Within r2SCAN+rVV10 shifted to the HSE06 gap, Hg2AsBr (Pmma, No. 51) is found to have a refractive index in the long-wavelength limit of 2.91, a high-frequency dielectric constant of 8.45, a real refractive index (589 nm) of 3.74, a long-wavelength birefringence of 0.818, a Δn(589 nm) of 2.178 and a photon energy at which the direct absorption coefficient reaches 1 μm⁻¹ of 1.28 eV. Within r2SCAN+U shifted to the HSE06 gap, LiMnCrO4 (Imma, No. 74) is found to have a refractive index in the long-wavelength limit of 2.21, a high-frequency dielectric constant of 4.91, a real refractive index (589 nm) of 2.32, a long-wavelength birefringence of 0.083, a Δn(589 nm) of 0.107 and a photon energy at which the direct absorption coefficient reaches 1 μm⁻¹ of 3.13 eV. Within r2SCAN+rVV10 shifted to the HSE06 gap, BaIn2Br6 (R3, No. 146) is found to have a refractive index in the long-wavelength limit of 2.06, a high-frequency dielectric constant of 4.23, a real refractive index (589 nm) of 2.13, a long-wavelength birefringence of 0.013, a Δn(589 nm) of 0.010 and an Abbe number V_d of 18. NaFe2(HPO4)(PO4) (P-1, No. 2) was studied in r2SCAN+U shifted to the HSE06 gap, where its refractive index in the long-wavelength limit equals 1.59, its high-frequency dielectric constant equals 2.53, its real refractive index (589 nm) equals 1.61, its long-wavelength birefringence equals 0.032, its Δn(589 nm) equals 0.033 and its Abbe number V_d equals 52. Within r2SCAN+rVV10 shifted to the HSE06 gap, Ba6Te2Se3S (C2/m, No. 12) is found to have a refractive index in the long-wavelength limit of 2.24, a high-frequency dielectric constant of 5.00, a real refractive index (589 nm) of 2.40, a long-wavelength birefringence of 0.003, a Δn(589 nm) of 0.008 and a photon energy at which the direct absorption coefficient reaches 1 μm⁻¹ of 2.77 eV. CdAlBiTe (R3m) was studied in r2SCAN+rVV10 shifted to the HSE06 gap, where its refractive index in the long-wavelength limit equals 3.32, its high-frequency dielectric constant equals 11.0, its real refractive index (589 nm) equals 3.79, its long-wavelength birefringence equals 0.111, its Δn(589 nm) equals 0.380 and its photon energy at which the direct absorption coefficient reaches 1 μm⁻¹ equals 0.75 eV. Within r2SCAN+U+rVV10 shifted to the HSE06 gap, PbHgMnCl6 (P-31c) is found to have a refractive index in the long-wavelength limit of 1.99, a high-frequency dielectric constant of 3.95, a real refractive index (589 nm) of 2.05, a long-wavelength birefringence of 0.021, a Δn(589 nm) of 0.023 and an Abbe number V_d of 20. Within r2SCAN+U shifted to the HSE06 gap, ZnV2O4 (Cm, No. 8) is found to have a refractive index in the long-wavelength limit of 2.14, a high-frequency dielectric constant of 4.60, a real refractive index (589 nm) of 2.23, a long-wavelength birefringence of 0.092, a Δn(589 nm) of 0.129 and an Abbe number V_d of 13. C11H15N5O3S (P21, No. 4) was studied in r2SCAN+rVV10 shifted to the HSE06 gap, where its refractive index in the long-wavelength limit equals 1.78, its high-frequency dielectric constant equals 3.15, its real refractive index (589 nm) equals 1.82, its long-wavelength birefringence equals 0.332, its Δn(589 nm) equals 0.392 and its Abbe number V_d equals 21. NpP2ClO8 (C2/m, No. 12) was studied in r2SCAN shifted to the HSE06 gap, where its refractive index in the long-wavelength limit equals 1.92, its high-frequency dielectric constant equals 3.67, its real refractive index (589 nm) equals 2.29, its long-wavelength birefringence equals 0.321, its Δn(589 nm) equals 0.659 and its photon energy at which the direct absorption coefficient reaches 1 μm⁻¹ equals 2.00 eV. Within r2SCAN shifted to the HSE06 gap, La3B2N5 (P21/c, No. 14) is found to have a refractive index in the long-wavelength limit of 2.54, a high-frequency dielectric constant of 6.46, a real refractive index (589 nm) of 2.73, a long-wavelength birefringence of 0.057, a Δn(589 nm) of 0.088 and a photon energy at which the direct absorption coefficient reaches 1 μm⁻¹ of 2.45 eV. Within r2SCAN shifted to the HSE06 gap+SOC, ordered TlI0.8Br0.2 (Immm, No. 71) is found to have a refractive index in the long-wavelength limit of 2.44, a high-frequency dielectric constant of 5.97, a real refractive index (589 nm) of 2.75, a long-wavelength birefringence of 0.004, a Δn(589 nm) of 0.009 and a photon energy at which the direct absorption coefficient reaches 1 μm⁻¹ of 2.25 eV. Within r2SCAN+U+rVV10 shifted to the HSE06 gap, Co2MnO6 (Cmce, No. 64) is found to have a refractive index in the long-wavelength limit of 2.72, a high-frequency dielectric constant of 7.38, a real refractive index (589 nm) of 3.01, a long-wavelength birefringence of 0.647, a Δn(589 nm) of 0.798 and a photon energy at which the direct absorption coefficient reaches 1 μm⁻¹ of 2.54 eV. Rb2CoAgH6 (P-3m1) was studied in r2SCAN shifted to the HSE06 gap, where its refractive index in the long-wavelength limit equals 1.87, its high-frequency dielectric constant equals 3.48, its real refractive index (589 nm) equals 1.93, its long-wavelength birefringence equals 0.266, its Δn(589 nm) equals 0.343 and its Abbe number V_d equals 16. Within r2SCAN shifted to the HSE06 gap, BaH4I2O10·2H2O (C2/c, No. 15) is found to have a refractive index in the long-wavelength limit of 1.75, a high-frequency dielectric constant of 3.05, a real refractive index (589 nm) of 1.77, a long-wavelength birefringence of 0.055, a Δn(589 nm) of 0.058 and an Abbe number V_d of 38. RbKS (Pnma) was studied in r2SCAN+rVV10 shifted to the HSE06 gap, where its refractive index in the long-wavelength limit equals 1.84, its high-frequency dielectric constant equals 3.39, its real refractive index (589 nm) equals 1.91, its long-wavelength birefringence equals 0.018, its Δn(589 nm) equals 0.022 and its Abbe number V_d equals 16. Within r2SCAN shifted to the HSE06 gap, NaLiIrF6 (P-31c) is found to have a refractive index in the long-wavelength limit of 1.56, a high-frequency dielectric constant of 2.45, a real refractive index (589 nm) of 1.64, a long-wavelength birefringence of 0.042, a Δn(589 nm) of 0.036 and a photon energy at which the direct absorption coefficient reaches 1 μm⁻¹ of 2.19 eV. Within r2SCAN+rVV10 shifted to the HSE06 gap, CdGa4Sb4Se (R3m, No. 160) is found to have a refractive index in the long-wavelength limit of 3.49, a high-frequency dielectric constant of 12.2, a real refractive index (589 nm) of 4.42, a long-wavelength birefringence of 0.082, a Δn(589 nm) of 0.217 and a photon energy at which the direct absorption coefficient reaches 1 μm⁻¹ of 0.96 eV. Cs2PdBrCl3 (Amm2, No. 38) was studied in r2SCAN+rVV10 shifted to the HSE06 gap, where its refractive index in the long-wavelength limit equals 1.71, its high-frequency dielectric constant equals 2.93, its real refractive index (589 nm) equals 1.75, its long-wavelength birefringence equals 0.182, its Δn(589 nm) equals 0.218 and its Abbe number V_d equals 24. Within r2SCAN+rVV10 shifted to the HSE06 gap, Sr8Bi5Cl (I-4) is found to have a refractive index in the long-wavelength limit of 3.08, a high-frequency dielectric constant of 9.49, a real refractive index (589 nm) of 4.08, a long-wavelength birefringence of 0.058, a Δn(589 nm) of 0.160 and a photon energy at which the direct absorption coefficient reaches 1 μm⁻¹ of 1.16 eV. ordered Ba0.8Sr0.2Te (I4/mmm, No. 139) was studied in r2SCAN shifted to the HSE06 gap+SOC, where its refractive index in the long-wavelength limit equals 2.33, its high-frequency dielectric constant equals 5.43, its real refractive index (589 nm) equals 2.56, its long-wavelength birefringence equals 0.000, its Δn(589 nm) equals 0.002 and its photon energy at which the direct absorption coefficient reaches 1 μm⁻¹ equals 2.42 eV. Within r2SCAN shifted to the HSE06 gap, SrAm2(PO4)2 (R-3m, No. 166) is found to have a refractive index in the long-wavelength limit of 1.97, a high-frequency dielectric constant of 3.90, a real refractive index (589 nm) of 2.08, a long-wavelength birefringence of 0.070, a Δn(589 nm) of 0.128 and a photon energy at which the direct absorption coefficient reaches 1 μm⁻¹ of 2.81 eV. Ca3BiO3Cl3 (Pnma, No. 62) was studied in r2SCAN shifted to the HSE06 gap, where its refractive index in the long-wavelength limit equals 1.86, its high-frequency dielectric constant equals 3.48, its real refractive index (589 nm) equals 1.90, its long-wavelength birefringence equals 0.023, its Δn(589 nm) equals 0.025 and its Abbe number V_d equals 34. Rb3Cu3P2 (R-3m) was studied in r2SCAN+rVV10 shifted to the HSE06 gap, where its refractive index in the long-wavelength limit equals 2.53, its high-frequency dielectric constant equals 6.41, its real refractive index (589 nm) equals 3.00, its long-wavelength birefringence equals 0.179, its Δn(589 nm) equals 0.444 and its photon energy at which the direct absorption coefficient reaches 1 μm⁻¹ equals 2.38 eV. SrV2O6 (strontium metavanadate) (Pnma, No. 62) was studied in r2SCAN shifted to the HSE06 gap, where its refractive index in the long-wavelength limit equals 2.15, its high-frequency dielectric constant equals 4.61, its real refractive index (589 nm) equals 2.22, its long-wavelength birefringence equals 0.119, its Δn(589 nm) equals 0.115 and its Abbe number V_d equals 22. Within r2SCAN shifted to the HSE06 gap, CdScNpO6 (P-31c, No. 163) is found to have a refractive index in the long-wavelength limit of 2.18, a high-frequency dielectric constant of 4.74, a real refractive index (589 nm) of 2.27, a long-wavelength birefringence of 0.189, a Δn(589 nm) of 0.209 and an Abbe number V_d of 15. Within r2SCAN+rVV10 shifted to the HSE06 gap, Rb3GdI4Br2 (C2, No. 5) is found to have a refractive index in the long-wavelength limit of 1.67, a high-frequency dielectric constant of 2.80, a real refractive index (589 nm) of 1.70, a long-wavelength birefringence of 0.017, a Δn(589 nm) of 0.020 and an Abbe number V_d of 33. CaYAl3O7 (P21) was studied in r2SCAN shifted to the HSE06 gap, where its refractive index in the long-wavelength limit equals 1.71, its high-frequency dielectric constant equals 2.93, its real refractive index (589 nm) equals 1.73, its long-wavelength birefringence equals 0.012, its Δn(589 nm) equals 0.014 and its Abbe number V_d equals 55. C6H10NO5P (P-1, No. 2) was studied in r2SCAN+rVV10 shifted to the HSE06 gap, where its refractive index in the long-wavelength limit equals 1.67, its high-frequency dielectric constant equals 2.78, its real refractive index (589 nm) equals 1.69, its long-wavelength birefringence equals 0.258, its Δn(589 nm) equals 0.284 and its Abbe number V_d equals 35. ScGaMoO6 (P42nm, No. 102) was studied in r2SCAN shifted to the HSE06 gap, where its refractive index in the long-wavelength limit equals 2.35, its high-frequency dielectric constant equals 5.51, its real refractive index (589 nm) equals 2.47, its long-wavelength birefringence equals 0.086, its Δn(589 nm) equals 0.078 and its Abbe number V_d equals 13. C15H12O5 (P-1, No. 2) was studied in r2SCAN+rVV10 shifted to the HSE06 gap, where its refractive index in the long-wavelength limit equals 1.87, its high-frequency dielectric constant equals 3.48, its real refractive index (589 nm) equals 1.96, its long-wavelength birefringence equals 0.561, its Δn(589 nm) equals 0.695 and its Abbe number V_d equals 10. Rb2Nb6VCl18 (R-3, No. 148) was studied in r2SCAN+U shifted to the HSE06 gap, where its refractive index in the long-wavelength limit equals 2.52, its high-frequency dielectric constant equals 6.38, its real refractive index (589 nm) equals 1.95, its long-wavelength birefringence equals 0.008, its Δn(589 nm) equals 0.102 and its photon energy at which the direct absorption coefficient reaches 1 μm⁻¹ equals 1.56 eV.